First-principles data

When Fe3Al (space group I4/mmm) is calculated with r2SCAN, the shortest Fe–Al distance is 2.51 Å and the NN Fe–Fe separation is 2.52 Å.
We ran HSE06 on gallium niobate (space group C2/m) and found that its heat of formation is -2.4 eV/atom.
When amorphous Ge6As17Te21Se56 is calculated with r2SCAN+rVV10 (remark: a learned potential made the glass), the material density is 4.713 g cm⁻³, the Young's modulus E is 16.674 GPa, the mean coordination is 2.327, the average bond distance is 2.483 Å and the ΔEf is -0.014 eV/atom.
When As2OS2 (space group P1) is calculated with r2SCAN+rVV10, the vibrational free energy at 50 K is 45 meV atom⁻¹, the vibrational free energy at 100 K is 41 meV atom⁻¹, the vibrational free energy at 200 K is 24 meV atom⁻¹, the vibrational free energy at 298 K is -2 meV atom⁻¹, the vibrational free energy at 600 K is -123 meV atom⁻¹ and the vibrational free energy at 1000 K is -341 meV atom⁻¹.
We ran PBEsol on an yttrium-for-lanthanum substitution (Y_La) (site 1 of 2) in La6Sb5Se (space group C2/m) (1 out of 18) and found that its substitution energy E_sub is 0.2 eV.
We ran r2SCAN on HfPd3 (space group Pm-3m) and found that its interband part of Im ε(ω) at a photon energy of 3 eV is 29 and its interband part of Im ε(ω) at a photon energy of 5 eV is 8.7.
We ran r2SCAN+U on BaNiO4Y (space group I4mm) and found that its 2p orbital population per O atom (occupied states) is 5.1 and its occupied O 2p band center relative to the Fermi level is -2.48 eV.
When B3 beryllium sulfide is calculated with HSE06+D3, the volume per atom is 14 Å³ per atom.
When MgO13Te6 (space group R-3) (calculated at 600 K) is calculated with r2SCAN, the 50% quantile of the κL-weighted phonon frequency distribution for a 100 nm grain size is 35 cm⁻¹ and the 90% quantile of the κL-weighted phonon frequency distribution for a 100 nm grain size is 212 cm⁻¹.
When Co7V3 (space group C2/m) is calculated with MEAM (force field), the volume per atom is 11 Å³ per atom.
We ran r2SCAN on LaPd5 (space group Cmmm) and found that its 5d orbital population per La atom (occupied states) is 2.1, its occupied La 5d band center relative to the Fermi level is -2.86 eV, its 4f orbital population per La atom (occupied states) is 0.3, its occupied La 4f band center relative to the Fermi level is -2.12 eV, its 4d orbital population per Pd atom (occupied states) is 9.3 and its occupied Pd 4d band center relative to the Fermi level is -2.35 eV.
We ran r2SCAN on Cu2DyGdO2Se2 (space group P4mm) and found that its shortest Dy–O distance is 2.23 Å, its shortest Gd–O distance is 2.27 Å and its shortest Cu–Se distance is 2.50 Å.